Q: What does HSE06 + spin-orbit coupling give for p-type conduction in Cl4 Cu1 Ga1 [P-42c, no. 112] (remark: The holes are so heavy that they may hop rather than move in bands, which the calculation assumes)?
A: The highest power factor over relaxation time (300 K) is 5.3 ×10¹⁰ W/(m K² s), the highest power factor over relaxation time (600 K) is 6.7 ×10¹⁰ W/(m K² s) and the highest power factor over relaxation time (900 K) is 6.3 ×10¹⁰ W/(m K² s).

Task: estimate the HSE06 + spin-orbit coupling result for p-type conduction in F8 Na3 Pa1 [I4/mmm, no. 139].
Answer: highest power factor over relaxation time (300 K) 14 ×10¹⁰ W/(m K² s), highest power factor over relaxation time (600 K) 19 ×10¹⁰ W/(m K² s) and highest power factor over relaxation time (900 K) 19 ×10¹⁰ W/(m K² s)